Simulation summary

Q: What does HSE06+D3 give for C2H12F6N6Ti in C2/m?
A: The unit cell volume is 517.2 Å³ and the number of formula units Z is 2.

Q: What does r²SCAN+rVV10 give for BiIn2GaSe6 in C2/c?
A: The unit cell volume (40 atoms) is 1150 Å³.

Task: estimate the rVV10 result for AgGaSSe in R3m.
Answer: unit cell volume (hexagonal axes) 595.8 Å³, number of formula units Z 6 and volume per atom 24.83 Å³

Q: What does GGA-PBEsol give for hcp nickel in P63/mmc?
A: The unit cell volume is 20.81 Å³ and the number of atoms in the cell is 2.